Computed values

VFeRuGa (F-43m) | r2SCAN | cell volume per atom: 12.5 Å³ per atom
RbKBaSrI6 (R3) | MS-PBEl | cell volume per atom: 55.4 Å³ per atom
Ba3CdO4 (barium cadmium oxide) (No. 65) | PBEsol | cell volume per atom: 19.0 Å³ per atom
CsLiCl2 (cesium lithium chloride) (No. 129) | r²SCAN+rVV10 | cell volume per atom: 27.7 Å³ per atom